DFT results

formula; space group; theory; result
AlSe (aluminium monoselenide); No. 58; LDA; calculated band gap 1.48 eV
HfTi₂O; No. 65; r²SCAN; "plasma energy (a) 4.5 eV; plasma energy (b) 3.5 eV; plasma energy (c) 3.4 eV"